Simulation summary

DD-RSH-CAM predicts that a Hᵢ center in orthorhombic MgCrO₄ (No. 63) has a (+1/0) defect level above the top of the valence band of 2.05 eV and a (+1/0) defect level below the bottom of the conduction band of 3.58 eV.